α-dicobalt silicide, neutral V_Si, silicon chemical potential at its upper limit | r2SCAN | ΔEf: 2.8 eV